Calculations on a film of hexagonal Re (0001) on SnSe (100) [Pnma] with r2SCAN+rVV10 (remark: this method failed a lab check: work of separation) yield a work of separation of 1.86 J/m².
With r2SCAN+rVV10, we obtain for Al₃Sc (111) bonded to SrF₂ (110) (remark: this method failed a lab check: a work of adhesion's change between two substrates) a work of separation of 0.54 J/m², a work of adhesion (at most twice the metal's surface energy) of 0.54 J/m² and a contact angle of 130 degrees.
With r2SCAN+rVV10, we obtain for a film of trirutile Bi₂MgO₆ (110) on cubic GaAs (110) a work of separation of 1.96 J/m², a shortest distance across of 1.78 Å and an interface dipole of 2.20 eV.
When Co on SiO2 is measured, the work of adhesion is 0.901 J/m² (1803 K, liquid metal, in Ar, sessile drop). With r2SCAN+rVV10, we obtain for Co(0001) on SiO2(100) (rutile structure) (remark: this method failed a lab check: a work of adhesion's change between two substrates) a work of separation of 0.57 J/m², a work of adhesion (at most twice the metal's surface energy) of 0.57 J/m² and a contact angle of 141 degrees.
Calculations on a film of SnSe (010) [Cmcm] on orthorhombic Zn₂SnO₄ (001) [spinel (100)] with r2SCAN+rVV10 yield a work of separation of 1.09 J/m², a shortest distance across of 2.22 Å and an interface dipole of 0.20 eV.
With r2SCAN+rVV10, we obtain for a film of eulytite-type Bi₄Ge₃O₁₂ (110) on cubic CuI (110) a work of separation of 0.328 J/m², a shortest distance across of 1.91 Å and an interface dipole of -0.516 eV.
With r2SCAN+rVV10, we obtain for F-43m SiC(100) on I-42m Cu2CdSiTe4(001) a work of separation of 2.24 J/m², a shortest distance across of 2.03 Å and an interface dipole of 2.28 eV.
Calculations on Co (0001) bonded to LaOBr (001) with r2SCAN+rVV10 (remark: this method failed a lab check: a work of adhesion's change between two substrates) yield a work of separation of 0.50 J/m², a work of adhesion (at most twice the metal's surface energy) of 0.50 J/m² and a contact angle of 143 degrees.
With r2SCAN+rVV10, we obtain for a film of tetragonal Hf₂Ge (112) on L12 VIr₃ (111) a work of separation of 4.53 J/m², a shortest distance across of 2.56 Å and a contact potential of -1.77 eV.
Calculations on Fm-3m PbS(111) on R-3m YOF(0001) with r2SCAN+rVV10 yield a work of separation of 0.184 J/m², a shortest distance across of 2.86 Å and an interface dipole of 0.0970 eV.
Calculations on a film of hexagonal LaCu₂ (101̄1) on hexagonal GaN (101̄0) with r2SCAN+rVV10 (remark: this method failed a lab check: work of separation) yield a work of separation of 2.58 J/m².
Calculations on I4/mcm SrS2(112) on P-43m Cu3TaTe4(110) with r2SCAN+rVV10 yield a work of separation of 0.88 J/m², a shortest distance across of 2.33 Å and an interface dipole of -0.86 eV.
With r2SCAN+rVV10, we obtain for Pt (001) bonded to polar orthorhombic hafnia-type ZrO₂ (100) (remark: this method failed a lab check: a work of adhesion's change between two substrates) a work of separation of 1.43 J/m², a work of adhesion (at most twice the metal's surface energy) of 1.43 J/m² and a contact angle of 115 degrees.
With r2SCAN+rVV10, we obtain for a film of tetragonal Ti₅Si₄ (001) on tetragonal PdS (100) (remark: this method failed a lab check: work of separation) a work of separation of 3.57 J/m².
Calculations on a film of tetragonal PbTiO₃ (100) on monoclinic As₂Se₃ (010) with r2SCAN+rVV10 yield a work of separation of 0.51 J/m², a shortest distance across of 2.72 Å and an interface dipole of 0.40 eV.
Calculations on Sb(0001) on NiSi2(111) (fluorite structure) with r2SCAN+rVV10 yield a work of separation of 0.64 J/m², a work of adhesion (at most twice the metal's surface energy) of 0.60 J/m², a contact angle of 0 degrees and a spacing of 2.41 Å.
With r2SCAN+rVV10, we obtain for a film of L10 NbIr (110) on trigonal CaCd₂Sb₂ (0001) (remark: this method failed a lab check: work of separation) a work of separation of 2.25 J/m².
With r2SCAN+rVV10, we obtain for a film of cubic Cs₂PbCl₆ (111) on trigonal SnS₂ (0001) a work of separation of 0.240 J/m², a shortest distance across of 3.74 Å and an interface dipole of -0.101 eV.
Calculations on Pm-3m CuAu3(100) on P41212 TeO2(100) with r2SCAN+rVV10 (remark: this method failed a lab check: work of separation) yield a work of separation of 0.791 J/m².
With r2SCAN+rVV10, we obtain for P-4m2 HgCdTe2(100) [zincblende (110)] on P21/c Pb2O3(100) a work of separation of 0.32 J/m², a shortest distance across of 2.27 Å and an interface dipole of 0.79 eV.
Calculations on a film of cubic PbSe (100) on tetragonal InGaSb₂ (100) [zincblende (110)] with r2SCAN+rVV10 yield a work of separation of 0.51 J/m² and a shortest distance across of 2.78 Å.
In the lab, Fe on Al2O3 shows a work of adhesion of 0.8 J/m² (solid metal). With r2SCAN+rVV10, we obtain for Fe (110) bonded to β-gallia-type Al₂O₃ (100) (remark: this method failed a lab check: a work of adhesion's change between two substrates) a work of separation of 0.79 J/m², a work of adhesion (at most twice the metal's surface energy) of 0.79 J/m² and a contact angle of 136 degrees.
Calculations on a film of hexagonal ScTe (101̄1) on cubic TiN (100) with r2SCAN+rVV10 yield a work of separation of 1.21 J/m², a shortest distance across of 2.19 Å and a contact potential of 0.663 eV.
With r2SCAN+rVV10, we obtain for a film of cubic GeTe (110) on orthorhombic TlF (001) a work of separation of 0.31 J/m², a shortest distance across of 1.90 Å and an interface dipole of 0.67 eV.